Compound, Space group, Theory, Result
Ti2SiN, R-3m, r2SCAN+rVV10, "unit cell volume (hexagonal axes, 12 atoms) 149.2 Å³"
GdPt4Tl, F-43m, r2SCAN, unit cell volume (Z = 4) 446.9 Å³
Fe4Ru8MgInGa2, I4/mmm, PBEsol, unit cell volume 428.5 Å³; number of formula units Z 2; volume per atom 13.39 Å³
Y3Mn4Si4, Immm, PBE, unit cell volume 374.4 Å³; number of formula units Z 2
Li2TlAlSe4, C2, PBEsol, unit cell volume 399.1 Å³; number of atoms in the cell 16
CaScZn2, P4/mmm, r2SCAN, unit cell volume 83.56 Å³; number of atoms in the cell 4
In2Cu2BiSb, P-4m2, PBEsol, unit cell volume 134.1 Å³; number of formula units Z 1
BaLaNi2Ru2Ge4, C222, BEEF-vdW, unit cell volume 392.3 Å³; number of formula units Z 2; volume per atom 19.62 Å³
Ag4Fe2InAlO8, C2/m, r2SCAN, unit cell volume 403.5 Å³; number of formula units Z 2
Sn3Pb4SeTe6, C2/m, r2SCAN, unit cell volume 925.9 Å³; number of atoms in the cell 28
CO2, C2, PBEsol, unit cell volume 219.9 Å³; number of atoms in the cell 24
Mg3CdTe2S2, Cmm2, vdW-DF3-opt2, unit cell volume 452.8 Å³; number of atoms in the cell 16
Sn2GePb5, P3m1, PET-OMat-S (machine-learned potential), unit cell volume 314.2 Å³; number of atoms in the cell 8
NbCr3Al2C2, P3m1, HSE06, unit cell volume 92.86 Å³; number of atoms in the cell 8
Y3AlN4, R-3m, SevenNet-0 (machine-learned potential), unit cell volume (hexagonal axes) 316.4 Å³; number of formula units Z 3
CuAuSn, P4/nmm, r2SCAN+rVV10, unit cell volume 115.2 Å³; number of formula units Z 2
ScNiAl, Pnma, r2SCAN, unit cell volume 189.1 Å³; number of atoms in the cell 12
BeCd4Te5, Imm2, r2SCAN, unit cell volume (20 atoms) 647.6 Å³
LiCd6, P4/mmm, r2SCAN, unit cell volume 152.6 Å³; number of formula units Z 1
Cs4Na4PoTe3, I4mm, PET-MAD-S 1.6 (machine-learned potential), unit cell volume (24 atoms) 975.0 Å³; volume per atom 40.63 Å³
Ti2Pd2GeSi, R3m, PBEsol, unit cell volume (hexagonal axes) 599.8 Å³; number of atoms in the cell 36
ZrTi3O8, C222, GFN1-xTB (tight binding), unit cell volume (24 atoms) 259.9 Å³
C9H16N2O4S, P21, r2SCAN+rVV10, unit cell volume (64 atoms) 529.9 Å³; volume per atom 8.280 Å³
Cd2Nb2O7, Fd-3m, MACE-MPA-0 (machine-learned potential), unit cell volume 1183 Å³; number of formula units Z 8; volume per atom 13.44 Å³